Computed values

[r²SCAN] Sr5Ga2Al3Sn [P-6m2, #187]: avg. Bader vol. (Sr) = 21.9 Å3, avg. Bader vol. (Ga) = 35.9 Å3, avg. Bader vol. (Al) = 22.2 Å3, avg. Bader vol. (Sn) = 60.5 Å3